Simulation summary

* Sn2RuNiEr2SiTe (space group P4/nmm): r2SCAN cell volume (Z = 2) 337.9 Å³
* Zr2GeSiO8 (space group I-4): PBEsol cell volume 243.5 Å³, number of atoms in the cell 24
* MgCaSbH (space group P4/nmm): LDA+SOC cell volume (Z = 2) 155.6 Å³
* SnWO5 (space group I4mm): SevenNet-l3i5 (machine-learned potential) cell volume 269.5 Å³, number of formula units Z 2, volume per atom 19.25 Å³
* Cd6SeTe5 (space group P-4m2): PBEsol cell volume 397.2 Å³, number of atoms in the cell 12
* half-Heusler PbPtZr: MS2 cell volume 265.6 Å³, number of atoms in the cell 12
* ordered Cs0.5Rb0.5H (space group R-3m): r2SCAN+D3(BJ) cell volume (hexagonal axes, 12 atoms) 346.4 Å³
* LuHOSe (space group P2_1/m): r2SCAN cell volume 127.2 Å³, number of formula units Z 2